Simulation summary

| formula | theory | remark | thermal conductivity at 300 K from Allen-Feldman theory [W/mK] | thermal diffusivity a (T = 300 K) [mm²/s] |
|---|---|---|---|---|
| non-crystalline C<sub>57</sub>H<sub>43</sub> (density 2.481 g/cm³) | r²SCAN+rVV10 | a learned potential made the glass; the glass is under strong stress; this method failed its lab check; its conductivities tend to be low | 1.57 | 0.797 |